Computed values

crystal, space group, method, result
SrCaHfRuO6, F-43m, PBE, volume of the unit cell (Z = 4) 520.7 Å³; volume per atom 13.02 Å³
InLiO, P4/mmm, AM05, volume of the unit cell 40.08 Å³; number of atoms in the cell 3
ordered CuIn₀.₅Al₀.₅STe, #1, PET-MAD-S 1.6 (machine-learned potential), conventional cell volume 190.9 Å³; number of atoms in the cell 8; volume per atom 23.86 Å³
Fe3Ni2, R-3m, EAM (force field), unit cell volume (hexagonal axes) 167.4 Å³; number of atoms in the cell 15; volume per atom 11.16 Å³
NbW4TiC6, P-6m2, PET-OMat-S (machine-learned potential), unit cell volume 129.1 Å³; number of atoms in the cell 12
LiBeN, P21/c, r²SCANh, cell volume 100.2 Å³; number of formula units Z 4; volume per atom 8.350 Å³
ordered GeS₀.₅Te₀.₁₂₅Se₀.₃₇₅, #8, rev-vdW-DF2, unit cell volume 731.2 Å³; number of atoms in the cell 32
Th₂UPt₇, #139, r2SCAN, unit cell volume (20 atoms) 395.4 Å³